Calculated properties

Compound; Space group; Method; Result
Ta2Al; P63/mmc; rev-vdW-DF2; cell volume V (Z = 2) 102.2 Å³
anti-CdI2-type tantalum hemicarbide; -; DFT (r2SCAN); "cell volume V 41.41 Å³; number of formula units Z 1; volume per atom 13.80 Å³"
Y4Ti3O12 (yttrium titanium oxide); P1, No. 1; DFT (r2SCAN); "cell volume V (19 atoms) 234.8 Å³; volume per atom 12.36 Å³"
Cd1 Hg4 Se3 Te2; Cm, No. 8; BEEF-vdW; "cell volume V 683.4 Å³; number of atoms in the cell 20; volume per atom 34.17 Å³"
SmTh3N4 (samarium thorium nitride); Pm-3m, No. 221; DFT (r2SCAN); "cell volume V (8 atoms) 136.2 Å³; volume per atom 17.02 Å³"
LiCrS2; P63mc; DFT-PBE; "cell volume V (Z = 2) 125.1 Å³; volume per atom 15.64 Å³"
C3H8ON2; P21212, No. 18; r²SCAN+rVV10; "cell volume V (28 atoms) 224.3 Å³; volume per atom 8.010 Å³"
HfZrAg2 intermetallic; P4mm, No. 99; DFT (r2SCAN); "cell volume V 78.62 Å³; number of formula units Z 1"